Simulation summary

With r2SCAN+rVV10, we obtain for Ba₂(OH)₄·3H₂O [Pm, No. 6] a unit cell volume (19 atoms) of 187.2 Å³. With DFT-r2SCAN, we obtain for KSbS₂ [C2/c, No. 15] a unit cell volume of 476.9 Å³, a number of formula units Z of 4 and a volume per atom of 29.81 Å³. Calculations on the lead hafnium tin oxide Pb₃HfSn₂O₉ [Cmmm, No. 65] with DFT-r2SCAN yield a unit cell volume (Z = 2) of 411.8 Å³. Calculations on CdGeP₂ [P4̄m2, No. 115] with vdW-DF-cx yield a unit cell volume of 89.74 Å³ and a number of formula units Z of 1. With DFT-r2SCAN, we obtain for Sr2Ta2O7 [Cmc21] a unit cell volume of 616.0 Å³, a number of formula units Z of 4 and a volume per atom of 14.00 Å³. With DFT-r2SCAN, we obtain for Sn₂Cu₄S₂Te₃Se [P1, No. 1] a unit cell volume of 296.6 Å³ and a number of atoms in the cell of 12. With DFT-r2SCAN, we obtain for Sr23Hf4RuO32 [Cmmm] a unit cell volume of 2042 Å³ and a number of atoms in the cell of 120. Calculations on the zinc molybdenum sulfide Zn₃MoS₄ [P4̄2m, No. 111] with DFT-HSE06 yield a unit cell volume of 166.4 Å³ and a number of atoms in the cell of 8. Calculations on ZnGeSiO₅ [Pnnm, No. 58] with DFT-r2SCAN yield a unit cell volume of 374.4 Å³, a number of atoms in the cell of 32 and a volume per atom of 11.70 Å³. Calculations on the yttrium bismuth telluride Y₆Bi₅Te₇ [C222, No. 21] with r2SCAN+rVV10 yield a unit cell volume of 1059 Å³, a number of formula units Z of 2 and a volume per atom of 29.42 Å³. With PBE+U, we obtain for the barium copper nickel oxide Ba₂CuNi₂O₅ [Cmmm, No. 65] a unit cell volume (Z = 2) of 309.6 Å³. With PET-MAD-S 1.6+D3(BJ) (machine-learned potential), we obtain for monoclinic tetrathiafulvalene (C₆H₄S₄) a unit cell volume (28 atoms) of 370.5 Å³. With EAM (force field), we obtain for intermetallic Zr₄CoPd [P4/mmm, No. 123] a unit cell volume (Z = 1) of 117.7 Å³. Calculations on CaO₄ [C2/m, No. 12] with r2SCAN+rVV10 yield a unit cell volume of 126.7 Å³, a number of formula units Z of 2 and a volume per atom of 12.67 Å³. With DFT (LDA), we obtain for beta-tin Ge [I41/amd] a unit cell volume (4 atoms) of 71.78 Å³. Calculations on the zirconium titanium silicide ZrTi₃Si₄ [Cm, No. 8] with r2SCAN+D3(BJ) yield a unit cell volume of 244.4 Å³, a number of atoms in the cell of 16 and a volume per atom of 15.28 Å³. With SevenNet-0 (machine-learned potential), we obtain for the zinc selenide ZnSe [P4₂/mnm, No. 136] a unit cell volume (Z = 4) of 199.2 Å³. Calculations on Pd [Fm3̄m, No. 225] with DFT-PBE yield a unit cell volume of 62.00 Å³ and a number of atoms in the cell of 4. With DFT-r2SCAN, we obtain for SrPdI₄O₁₂ [P1, No. 1] a unit cell volume of 290.7 Å³ and a number of formula units Z of 1. With Stillinger-Weber (force field), we obtain for Hg3ZnSe2Te2 [Pm] a unit cell volume of 234.3 Å³, a number of atoms in the cell of 8 and a volume per atom of 29.29 Å³. Calculations on Ge₃C [R3̄m, No. 166] with DFT-r2SCAN yield a unit cell volume (hexagonal axes, Z = 6) of 414.6 Å³. With rigid-ion Morse (force field), we obtain for alpha-quartz GeO2 [P3121] a unit cell volume (Z = 3) of 149.6 Å³ and a volume per atom of 16.62 Å³. With r2SCAN+rVV10, we obtain for Sn₆HgPbCa₂₀As₆Se₁₈ [P3̄1m, No. 162] a unit cell volume of 1389 Å³, a number of atoms in the cell of 52 and a volume per atom of 26.72 Å³. With r2SCAN+D4, we obtain for InBPSb [Pmm2, No. 25] a unit cell volume of 168.4 Å³ and a number of formula units Z of 2. With DFT-PBEsol, we obtain for GeBiSbSe₄ [I4̄m2, No. 119] a unit cell volume (14 atoms) of 364.7 Å³. Calculations on the thallium titanium oxide Tl₂Ti₂O₇ [P2₁2₁2₁, No. 19] with DFT-r2SCAN yield a unit cell volume (44 atoms) of 524.0 Å³. Calculations on GdAl23Ge6O48 [Pm] with DFT-r2SCAN yield a unit cell volume of 777.7 Å³ and a number of atoms in the cell of 78. With DFT-PBEsol, we obtain for the silver indium telluride AgInTe₂ [I4̄2d, No. 122] a unit cell volume of 528.2 Å³ and a number of atoms in the cell of 16. With DFT (LDA), we obtain for the magnesium zinc selenide MgZnSe₂ [P3m1, No. 156] a unit cell volume (4 atoms) of 93.65 Å³ and a volume per atom of 23.41 Å³. With DFT-PBE, we obtain for BC₂N [Pmm2, No. 25] a unit cell volume of 23.74 Å³ and a number of atoms in the cell of 4. With r2SCAN+rVV10, we obtain for the cadmium zinc sulfide Cd₃ZnS₄ [I4̄2m, No. 121] a unit cell volume of 375.4 Å³ and a number of formula units Z of 2. Calculations on CuAu-ordered InAlAs2 [P-4m2] with HSEsol yield a unit cell volume of 99.60 Å³, a number of formula units Z of 1 and a volume per atom of 24.90 Å³.